Crystal & Symmetry & Functional & Unit cell volume (Z = 1) [Å³] & Volume per atom [Å³] \\
\hline
Sr2MoVO6 & P4/mmm & PET-OMat-S (machine-learned potential) & 127.4 & 12.74 \\